First-principles data

When Cu5Ge2Se7 (C2) is calculated with r²SCAN, the product of resistivity and electron mean free path along the least favourable axis is 50.8 ×10⁻¹⁶ Ω m².

We ran r²SCAN on a neutral O interstitial in VNi14Ge (P4/mmm) (32-atom cell) and found that its electronic DOS in a window of about ±0.4 eV centered on the Fermi energy is 0.985 states/eV per atom, its spin polarization ratio near the Fermi energy is -58.22 %, its net spin magnetization integrated over the cell is 12.57 μ_B and its largest local magnetic moment (spin contribution) is 0.846 μ_B.

We ran LDA on Mg4Hg3S6Se (R3m) and found that its atomic volume is 23.6 Å^3/atom.

We ran r²SCAN+U shifted to the HSE06 gap on Rb2UBrCl6 (P1) and found that its index of refraction at 589 nm for light polarized 6° from the c-axis is 1.47, its refractive index at 589 nm in a direction 25° from the a axis is 1.50 and its 589 nm refractive index along an indicatrix axis inclined at 27° to b is 1.67.

We ran r²SCAN on MnAu3In (P2_1/m) and found that its abs(m_spin) on Mn (SOC) is 4.16 μ_B.

We ran r²SCAN on Pd8AgBi2 (Immm) and found that its volume-normalized absorption cross section of a small nanosphere in water (400–700 nm) is 19 μm²/μm³ and its volume-normalized absorption cross section of a small nanosphere in water (700–1350 nm) is 4.1 μm²/μm³.

We ran r²SCAN on TiWCr2 (Fm-3m) and found that its volume magnetization μ0M is 0.37 T and its spin polarisation at the Fermi level is -74 %.

When BaCaOS (P6_3mc) is calculated with mTASK, the calculated direct band gap is 5.861 eV.

When Ni (P6_3/mmc) is calculated with r²SCAN + spin-orbit coupling, the spin contribution to the magnetization is 0.77 T. In experiments on Ni (Fm-3m), the saturation magnetisation is 0.641 T (0 K).

We ran r²SCAN on Ca5YPt6 (Cmmm) and found that its volume-normalized absorption cross section of a small nanosphere in water (400–700 nm) is 30 μm²/μm³ and its volume-normalized absorption cross section of a small nanosphere in water (700–1350 nm) is 3.3 μm²/μm³.

We ran HSE06 on Tl2ZnSnBr6 (R-3) and found that its calculated minimum direct energy gap is 2.86 eV, its calculated band gap in the presence of spin-orbit coupling is 2.31 eV and its calculated Eg^dir (with SOC) is 2.80 eV.

We ran r²SCAN+rVV10 on SiSe (Cmc2_1) and found that its average vibrational frequency of the silicon atoms is 352 cm^-1 and its average vibrational frequency of the selenium atoms is 138 cm^-1.

When perovskite RbMnF3 is calculated with BLYP, the formation energy from the elements is -2.69 eV/atom.

We ran HSE06 on BeCdSe2 (Pna2_1) and found that its calculated VBM–CBM gap is 2.83 eV.

When CsTl2SbBr6 (R3) is calculated with r²SCAN + spin-orbit coupling, the valence-band spin splitting Δv is 18 meV, the linear-in-k valence-band spin-splitting parameter is 0.15 eV Å and the spin-splitting energy ΔE (CB) is 260 meV.

When Cd3TeS2 (Fdd2) is calculated with r²SCAN+rVV10, the Cd 4d electron count per atom (filled states) is 10, the centre of gravity of the occupied Cd 4d states with respect to the top of the valence band is -7.99 eV, the Te 5s electron count per atom (filled states) is 1.9, the centre of gravity of the occupied Te 5s states with respect to the top of the valence band is -10.49 eV, the Te 5p electron count per atom (filled states) is 5.1 and the centre of gravity of the occupied Te 5p states with respect to the top of the valence band is -1.62 eV.

We ran r²SCAN on the (310) surface of NiCoCr4S8 (F-43m) (ending in half a plane of S over Cr (out of NiCoCr2), half a plane of S, half a plane of Cr2S4, half a plane of S, NiCoCr (out of NiCoCr2), half a plane of S and Cr2S4) and found that its isotropic part of the surface stress tensor (positive for tension) is -0.2 N/m.

When TaIr3(111) (Pm-3m) on a TiSi2(001) (Fddd) substrate is calculated with r²SCAN+rVV10, the work of separation is 5.12 J m⁻², the shortest film–substrate distance is 2.44 Å and the Φ(TaIr3) − Φ(TiSi2) is 1.80 eV.

We ran r²SCAN on Ta2NbAsB2 (Amm2) (on the lattice of Ta2NbAsP2) and found that its frequency of the lowest Γ-point optical mode (negative values denote imaginary frequencies) is -108.5 cm^-1.

We ran r²SCAN+U on Na2Co(CO3)(SO4) (P2_1) and found that its main component Vzz of the EFG tensor at S is -1.09 ×10²¹ V/m², its ηQ(S) is 0.15, its S quadrupolar coupling magnitude is 1.82 MHz and its frequency of the uppermost S NQR line is 0.915 MHz.

When Pm-3m PrCd(110) on R3m BaTiO3(11-20) is calculated with r²SCAN+rVV10 (remark: this method failed a lab check: work of separation), the work of separation is 2.22 J m⁻².

We ran r²SCAN on alpha-Zr2O(PO4)2 (C2/m) (at 300 K) and found that its phonon thermal conductivity in the a direction inside one 100 nm grain is 2.8 W/(m·K), its intragrain lattice thermal conductivity along b for a grain size of 100 nm is 5.4 W/(m·K) and its κL along c in a single 100 nm grain is 2.0 W/(m·K).

We ran GFN1-xTB (tight binding) on Ga4P2AsSb (I-42m) and found that its isotropic shear modulus μ (Hill approximation) is 31.50 GPa, its Hill-averaged Young's modulus is 80.96 GPa, its stiffness matrix element C11 is 92.56 GPa, its stiffness matrix element C12 is 49.36 GPa, its stiffness matrix element C13 is 47.62 GPa and its stiffness matrix element C33 is 90.95 GPa.

We ran r²SCAN+rVV10 on Se40Ge34As26 glass (remark: a learned potential made the glass) and found that its harmonic cV at 100 K is 0.222 J/(g K), its harmonic cV at 150 K is 0.269 J/(g K), its harmonic cV at 200 K is 0.292 J/(g K), its harmonic cV at 250 K is 0.304 J/(g K), its harmonic cV at 300 K is 0.312 J/(g K) and its harmonic cV at 400 K is 0.319 J/(g K).